DFT results

Compound, Symmetry, Method, Result
ZrTiV2Si2, #99, PET-MAD-S 1.6 (machine-learned potential), unit cell volume 92.58 Å³; number of formula units Z 1
ScNbCo2Sb2, #160, GGA-PBEsol, conventional cell volume (hexagonal axes) 317.2 Å³; number of atoms in the cell 18
Nb2MoAl, #131, MS1, unit cell volume (Z = 4) 267.9 Å³; volume per atom 16.74 Å³
Cu2RuS3, #29, r2SCAN+rVV10, volume of the unit cell (72 atoms) 1046 Å³
NbCo3NiAg, Cc, MACE-MPA-0 (machine-learned potential), unit cell volume 308.0 Å³; number of formula units Z 4
Li17Zr9N17, #160, r²SCAN, "volume of the unit cell (hexagonal axes, 129 atoms) 1365 Å³"
Pt2P, #139, GGA-PBE, unit cell volume 96.36 Å³; number of formula units Z 2
ZnIn8Sn2, #12, r²SCAN, volume of the conventional unit cell (Z = 2) 566.3 Å³